Computed values

We ran r²SCAN+SOC on beta-K₂Hg₃Ge₂S₈ and found that its intrinsic S at 900 K is -484 uV/K.
We ran r²SCAN+SOC on orthorhombic magnesium tungsten nitride (Mg₃WN₃) in Cmcm (remark: The undoped crystal's own electrons and holes change the coefficient by 10 μV/K or more up to 10²⁰ per cm³ at 300 K, up to 10²⁰ at 600 K and up to 10²¹ at 900 K, and the second set's often at heavier doping and lower temperature too. Those values, of which some even have their sign reversed, hang on the overlap, and on giving electrons and holes the same relaxation time. r2SCAN can close a real gap) and found that its intrinsic S_aa(300 K) is 20 uV/K, its intrinsic S_aa(600 K) is 28 uV/K, its intrinsic S_aa(900 K) is 27 uV/K, its intrinsic b-axis thermopower at 300 K is 6 uV/K, its intrinsic b-axis thermopower at 600 K is 6 uV/K and its intrinsic b-axis thermopower at 900 K is 8 uV/K.
We ran r²SCAN+SOC on orthorhombic Rb₂SiAs₂ in Ibam and found that its intrinsic S_aa(900 K) is -542 uV/K, its intrinsic b-axis thermopower at 900 K is 247 uV/K and its intrinsic c-axis thermopower at 900 K is -75 uV/K.
When orthorhombic In₄Se₃ (tetraindium triselenide) in Pnnm is calculated with r²SCAN+SOC (remark: The undoped crystal's own electrons and holes change the coefficient by 10 μV/K or more up to 10¹⁸ per cm³ at 600 K and up to 10¹⁹ at 900 K, and the second set's often at heavier doping and lower temperature too. Those values, of which some even have their sign reversed, hang on the gap, and on giving electrons and holes the same relaxation time. r2SCAN usually makes a gap too narrow. HSE06 gives these bands a gap of 0.59 eV), the intrinsic S at 600 K is -120 uV/K and the intrinsic S at 900 K is -159 uV/K.
When monoclinic indium selenide (InSe₂) in C2/m is calculated with r²SCAN+SOC (remark: The undoped crystal's own electrons and holes change the coefficient by 10 μV/K or more up to 10¹⁸ per cm³ at 600 K and up to 10¹⁹ at 900 K, and the second set's often at heavier doping and lower temperature too. Those values, of which some even have their sign reversed, hang on the gap, and on giving electrons and holes the same relaxation time. r2SCAN usually makes a gap too narrow. HSE06 gives these bands a gap of 0.87 eV), the zero-doping Seebeck coefficient at 300 K in the third most conductive principal direction is -649 uV/K, the zero-doping Seebeck coefficient at 600 K in the third most conductive principal direction is -380 uV/K and the zero-doping Seebeck coefficient at 900 K in the third most conductive principal direction is -291 uV/K.
When Zn2In2S5 in P63mc is calculated with HSE06+SOC, the intrinsic S at 600 K is -431 uV/K and the intrinsic S at 900 K is -269 uV/K.
When tetragonal copper cadmium oxide (Cu₂CdO₄) in I4₁/a is calculated with HSE06+SOC, the intrinsic S at 900 K is -602 uV/K.
We ran r²SCAN+SOC on Th3N4 in R-3m and found that its intrinsic S at 900 K is -97 uV/K.
When triclinic iron aluminum silicide (Fe₃Al₂Si₃) in P1̄ is calculated with r²SCAN+SOC (remark: The undoped crystal's own electrons and holes change the coefficient by 10 μV/K or more up to 10¹⁹ per cm³ at 600 K and up to 10²⁰ at 900 K, and the second set's often at heavier doping and lower temperature too. Those values hang on the gap, and on giving electrons and holes the same relaxation time. HSE06 gives these bands a gap of 1.00 eV), the intrinsic S at 300 K is 487 uV/K, the intrinsic S at 600 K is 286 uV/K and the intrinsic S at 900 K is 191 uV/K.
We ran r²SCAN+SOC on trigonal calcium magnesium phosphide (CaMg₂P₂) in P3̄m1 and found that its intrinsic S at 900 K is -329 uV/K.
When CaGe2 in P-3m1 is calculated with HSE06+SOC, the intrinsic S_aa(300 K) is -32 uV/K, the intrinsic S_aa(600 K) is -58 uV/K and the intrinsic S_aa(900 K) is -77 uV/K.
We ran r²SCAN+SOC on MgSc2HfN4 in P2/m (remark: The undoped crystal's own electrons and holes change the coefficient by 10 μV/K or more up to 10¹⁸ per cm³ at 300 K, up to 10²⁰ at 600 K and up to 10²⁰ at 900 K, and the second set's often at heavier doping and lower temperature too. Those values, of which some even have their sign reversed, hang on the gap, and on giving electrons and holes the same relaxation time. r2SCAN usually makes a gap too narrow. HSE06 gives these bands a gap of 0.72 eV) and found that its zero-doping Seebeck coefficient at 300 K in the third most conductive principal direction is 380 uV/K, its zero-doping Seebeck coefficient at 600 K in the third most conductive principal direction is 316 uV/K and its zero-doping Seebeck coefficient at 900 K in the third most conductive principal direction is 292 uV/K.
When orthorhombic barium aluminum phosphide (Ba₃Al₂P₄) in Pnma is calculated with r²SCAN+SOC, the intrinsic S_aa(900 K) is -258 uV/K, the intrinsic b-axis thermopower at 900 K is -313 uV/K and the intrinsic c-axis thermopower at 900 K is 67 uV/K.
We ran HSE06+SOC on tetragonal magnesium indium gallium telluride (MgInGaTe₄) in I4̄ and found that its intrinsic S_aa(900 K) is -211 uV/K and its intrinsic c-axis thermopower at 900 K is 199 uV/K.
When hexagonal lanthanum magnesium arsenide (LaMg₃As₃) in P6₃/mmc is calculated with HSE06+SOC, the intrinsic S_aa(600 K) is -674 uV/K and the intrinsic S_aa(900 K) is -480 uV/K.
When CuSi2P3 in Cc is calculated with r²SCAN+SOC (remark: The undoped crystal's own electrons and holes change the coefficient by 10 μV/K or more up to 10¹⁸ per cm³ at 600 K and up to 10¹⁹ at 900 K, and the second set's often at heavier doping and lower temperature too. Those values, of which some even have their sign reversed, hang on the gap, and on giving electrons and holes the same relaxation time. r2SCAN usually makes a gap too narrow. HSE06 gives these bands a gap of 0.98 eV), the intrinsic thermopower along the most conductive direction at 300 K is -157 uV/K, the intrinsic thermopower along the most conductive direction at 600 K is -78 uV/K, the intrinsic thermopower along the most conductive direction at 900 K is -58 uV/K, the S (undoped, second-best conducting axis, 300 K) is -887 uV/K, the S (undoped, second-best conducting axis, 600 K) is -495 uV/K and the S (undoped, second-best conducting axis, 900 K) is 8 uV/K.